Simulation summary

With r²SCAN+U+rVV10, we obtain for Ti2RbBr6 (C2/m, monoclinic) a rubidium electric field gradient (V_zz) of -3.90 ×10²¹ V/m², an asymmetry parameter η of the Rb EFG tensor of 0.19, an unsigned quadrupole coupling constant (QCC) of Rb of 12.6 MHz, a position of the highest-frequency peak in the rubidium NQR spectrum of 6.33 MHz, a titanium electric field gradient (V_zz) of 5.03 ×10²¹ V/m² and an asymmetry parameter η of the Ti EFG tensor of 0.64. With r2SCAN, we obtain for Ir3RuCr4 (I4/mmm, tetragonal) a chromium electric field gradient (V_zz) of -0.88 ×10²¹ V/m², an asymmetry parameter η of the Cr EFG tensor of 0.68, an unsigned quadrupole coupling constant (QCC) of Cr of 3.17 MHz, a position of the highest-frequency peak in the chromium NQR spectrum of 1.71 MHz and an asymmetry parameter η of the Ru EFG tensor of 0.00.